First-principles data

1. Sr3Ir4Ge4 in Immm: r²SCAN unscreened plasma frequency 2.95 eV, square root of the mean-square Fermi velocity 4.14 ×10⁵ m/s, ρ_0 × λ 25.6 ×10⁻¹⁶ Ω m², lowest Drude plasma frequency 2.16 eV, maximum plasma energy ħω_p 4.06 eV, figure of merit ρλ along the optimal transport axis 14.8 ×10⁻¹⁶ Ω m²